Computed values

1. C26H32Cl2MnN4O2 (No. 2): r2SCAN+rVV10 saturation magnetisation μ_0M_s 0.097 T
2. Ti3Re8Al (No. 156): LAK (remark: doubtful: it includes the strain energy of another functional's geometry) formation enthalpy -0.26 eV per atom
3. Mg3Rh3Bi (No. 166): r2SCAN electronic DOS at the Fermi energy 0.49 per eV per atom
4. ilmenite-type MgGeO3 (R-3), holes: r2SCAN with spin–orbit coupling Seebeck coefficient at 600 K and a carrier concentration of 1e+18 cm⁻³ 869 μV/K, Seebeck coefficient at 600 K and a carrier concentration of 1e+19 cm⁻³ 671 μV/K, Seebeck coefficient at 600 K and a carrier concentration of 1e+20 cm⁻³ 473 μV/K, Seebeck coefficient at 600 K and a carrier concentration of 1e+21 cm⁻³ 278 μV/K
5. K2LiAs (No. 160): PBEsol (remark: without LO-TO splitting) highest phonon wavenumber at q = 0 (without LO–TO splitting) 277 cm-1
6. La3BeInS7 (No. 173), temperature: 600 K: r2SCAN lattice thermal conductivity along the a axis 0.87 W/mK, b-direction phonon thermal conductivity k_ph 0.87 W/mK, lattice thermal conductivity along [001] 1.4 W/mK
7. PbCd5S2Se4 (Cm), neutral Pb interstitial, 36-atom cell, from the pure elements: r2SCAN defect formation energy 1.76 eV
8. Ti6Ga2N (No. 164): HSE12s D(E) averaged from about 0.2 eV below to about 0.2 eV above E_F 0.754 states/eV per atom
9. Sr2Pd3Cu (No. 166): r2SCAN free-carrier plasma energy without interband screening 3.91 eV, lowest bare plasma energy over all polarisations 3.77 eV, lowest plasmon frequency 7.86 eV, fraction of incident sunlight absorbed by an opaque specimen 45 %, visible light transmittance of a 10 nm film 26 %, hyperbolic bandwidth 0.00 eV
10. Ni3Cu (No. 166): r2SCAN with spin–orbit coupling magnetocrystalline anisotropy K -0.67 MJ/m³, magnetic anisotropy energy (MAE) -0.060 meV per magnetic atom, spin contribution to the magnetization 0.58 T
11. In2Se3 (No. 9): HSE06 high-frequency relative permittivity 6.63, refr. index 2.58, double refraction 0.050, sub-bandgap reflectance 0.194, electronic polarizability volume 22.7 Å³ per formula unit; vs experimental value: In2Se3 (phase not stated): electronic permittivity = 9.53
12. RbCrC2O6 (R-3): r2SCAN maximum atom-resolved spin moment 2.591 Bohr magnetons
13. Pd2In3 (No. 164), [11-20] axis strained uniaxially by +1%: HISS minimum optical phonon frequency ω_min at the Γ point (imaginary modes negative) 88.69 cm-1
14. Sc2Mg2Tc (No. 139): r2SCAN real part of the dielectric constant at a wavelength of 633 nm -2.2, imaginary relative permittivity (2nk) at 633 nm 21
15. AgPbI3 (No. 36): r2SCAN+rVV10 calculated electronic band gap 2.62 eV
16. Tl2Cr3O12 (No. 60): r2SCAN with spin–orbit coupling r²SCAN energy gap with spin-orbit interaction 2.15 eV
17. FeCo2Ga4 (No. 139): r2SCAN shortest Co–Ga bond length 2.47 Å, shortest Fe–Ga bond length 2.47 Å
18. RbCrGeS3 (No. 11): HSE06 calculated electronic band gap 1.36 eV
19. Li2NbBiO6 (R-3): PBEsol minimum optical phonon frequency ω_min at the Γ point (imaginary modes negative) 124.1 cm-1, average ε_∞ 6.538, directionally averaged lattice thermal conductivity κ_L at 300 K 4.948 W/mK, 300 K lattice thermal conductivity (LTC) transverse to the c axis 4.765 W/mK, κ_L along the c axis at 300 K 5.314 W/mK, mean phonon thermal conductivity κ_ph at 300 K, excluding phonon-isotope scattering 4.954 W/mK
20. Hf3SbS8 (No. 166): r2SCAN+rVV10 visible light transmittance of a 10 nm film 53 %, hyperbolic bandwidth 0.39 eV, average interband ε₂ between 800 and 2500 nm 0.52
21. trirutile-type Bi2MgO6: r2SCAN+rVV10 bulk modulus B_0 147 GPa
22. chalcostibite CuSbS2, carbon replacing sulfur (C_S) (3-fold site), C doping level: 12.5%: HSE06 calculated energy gap between occupied and unoccupied states 0.000 eV
23. InGeTe3 (No. 148): HSE06 with spin–orbit coupling intrinsic σ/τ at 600 K 0.00056 ×10¹⁸ per Ω m s, intrinsic σ/τ at 900 K 0.026 ×10¹⁸ per Ω m s
24. GaAs/Si0.09375Ge0.90625 on GaAs(110): HSE06 with spin–orbit coupling ΔE_v (GaAs relative to Si0.09375Ge0.90625) -0.533 eV, calculated E_g(GaAs) 1.304 eV, calculated E_g(Si0.09375Ge0.90625) 0.745 eV
25. Ag3Ni2F7 (No. 139): r2SCAN+U magnetic moment per atom 0.00 μB/atom
26. AgAlP2S6 (Fdd2): r2SCAN rigidity modulus 13.6 GPa, modulus of elasticity in tension 35.1 GPa, ν 0.29, ρ 2.89 g/cm3, bulk modulus of elasticity 23.7 GPa, universal anisotropic index 3.2
27. C6H16N6NiS2 (No. 2): r2SCAN+rVV10 Ni 3d orbital occupancy per atom 8.7, occupied Ni 3d band centre relative to the VBM -1.21 eV, C 2p orbital occupancy per atom 2.7, occupied C 2p band centre relative to the VBM -6.20 eV, N 2p orbital occupancy per atom 3.4, occupied N 2p band centre relative to the VBM -5.48 eV
28. NiCo6Ge (No. 187), +1.5% (0001) biaxial strain: HSE06 D(E) averaged from about 0.2 eV below to about 0.2 eV above E_F 0.218 states/eV per atom, spin polarisation in the vicinity of the Fermi level -26.16 %, maximum atom-resolved spin moment 2.038 Bohr magnetons
29. Ag2CdSiSe2S2 (No. 5), vacancy on the silicon sublattice (V_Si): r2SCAN with HSE06 band edges number of unpaired spins in charge state +2 0.00, number of unpaired spins in charge state +1 1, number of unpaired spins in charge state 0 0.00, number of unpaired spins in charge state -1 1, number of unpaired spins in charge state -2 0.00
30. CuAs2O4 (P42/mbc): r2SCAN hull distance 0.0 meV atom⁻¹, cohesive energy E_c 4.13 eV per atom, ρ 4.41 g/cm3; vs experimental value: density = 4.49 g/cm³ (trippkeite, single crystal)
31. Sc5TiAl3 (No. 193): r2SCAN (remark: metallic, and in good metals electrons carry most of the heat) B/G ratio 1.48, longitudinal wave velocity 6.78 km/s, shear wave velocity 4.04 km/s, average acoustic velocity 4.47 km/s, Debye temperature (Θ_D) 486 K, κ_ph,min 1.1 W/mK
32. Sr2SeAt2 (No. 164): r2SCAN+rVV10 shortest Sr–Se bond length 3.17 Å, shortest Sr–At bond length 3.34 Å